{"compound": "VW2N3", "space_group": "P-6m2", "method": "SevenNet-0 (machine-learned potential)", "unit cell volume (Z = 1) [Å³]": 59.74, "volume per atom [Å³]": 9.957}
{"compound": "TiNbGe2Si2", "space_group": "C2, No. 5", "method": "MACE-MPA-0 (machine-learned potential)", "unit cell volume (12 atoms) [Å³]": 183.9}